BiSnF5 in Pbca by r2SCAN+rVV10 => unit cell volume (56 atoms) 850.1 Å³
SrCa3Pt2Cu2Al8 in Cm by DFT (PBEsol) => unit cell volume (32 atoms) 626.0 Å³, volume per atom 19.56 Å³
tetragonal NbBiPb2O6 in P4/mmm, No. 123 by DFT (PBE) => unit cell volume 156.9 Å³, number of atoms in the cell 10, volume per atom 15.69 Å³
cubic GaLa3 in Pm-3m, No. 221 by r2SCAN meta-GGA => unit cell volume 120.6 Å³, number of formula units Z 1, volume per atom 30.14 Å³
orthorhombic Sn2Si2CGe3 in Amm2, No. 38 by GFN1-xTB (tight binding) => unit cell volume (Z = 2) 350.0 Å³, volume per atom 21.87 Å³
Na3AlTe3 in P21/c by r2SCAN+rVV10 => unit cell volume 855.4 Å³, number of formula units Z 4, volume per atom 30.55 Å³
orthorhombic GeS2 in Fdd2, No. 43 by WC => unit cell volume (72 atoms) 1997 Å³
monoclinic NbTa2CN2 in Pm, No. 6 by rVV10 => unit cell volume (6 atoms) 72.27 Å³
tetragonal Ba3BN3 in P4/mmm, No. 123 by DFT (PBEsol) => unit cell volume 142.9 Å³, number of formula units Z 1
rutile WO2 in P42/mnm by r2SCAN+SOC => unit cell volume 65.98 Å³, number of atoms in the cell 6, volume per atom 11.00 Å³
rhombohedral Tl3GeTe3 in R-3, No. 148 by r2SCAN+rVV10 => unit cell volume (hexagonal axes) 1399 Å³, number of formula units Z 6
KNaB2O4 in R32 by r2SCAN meta-GGA => unit cell volume (hexagonal axes) 913.7 Å³, number of formula units Z 9
pyrite-type PtSb2 by rev-vdW-DF2 => unit cell volume (Z = 4) 277.5 Å³
TaBe in Cmcm by r2SCAN meta-GGA => unit cell volume (8 atoms) 104.3 Å³
MgPdPtGe2 in I-4m2 by r2SCAN meta-GGA => unit cell volume (Z = 2) 179.3 Å³, volume per atom 17.93 Å³
NaAgCdPbO4 in I-4 by optB86b-vdW => unit cell volume (16 atoms) 273.1 Å³